Computed values

## LaZn2AlGe (space group Imm2, #44)
r2SCAN results
total EPC strength λ: 0.331
electron mean free path at 300 K: 7.952 nm

## TaRuIrCo (space group Pmmm)
r2SCAN results
total EPC strength λ: 0.354
electron mean free path at 300 K: 7.792 nm

## ScMgAl (space group Imma, #74)
r2SCAN results
total EPC strength λ: 0.334
electron mean free path at 300 K: 5.982 nm

## L21 HfNi2Al
PBEsol results
total EPC strength λ: 0.663
electron mean free path at 300 K: 3.034 nm